At the r²SCAN level, Pd3PtSi4 in Pm shows an imaginary part of the interband dielectric function at 0.5 eV of 33, an imaginary part of the interband dielectric function at 0.75 eV of 19, an imaginary part of the interband dielectric function at 1 eV of 15, an imaginary part of the interband dielectric function at 1.25 eV of 13, an imaginary part of the interband dielectric function at 1.5 eV of 13 and an imaginary part of the interband dielectric function at 2 eV of 15. According to HSEsol, TaNbAu8 in P4/m has a calculated band gap of 0.00 eV. At the r²SCAN level, the 237Np Mössbauer spectrum of RbCaNpCl6 in P-31c shows a Np Mössbauer isomer shift with respect to NpAl<sub>2</sub> of 29 mm/s. At the r²SCAN level, glassy strontium silicon tantalum oxide (Si/(Sr+Si+Ta) = 0.38, Ta/(Sr+Si+Ta) = 0.12) (remark: a learned potential made the glass) shows a formation energy per atom of -3.164 eV per atom.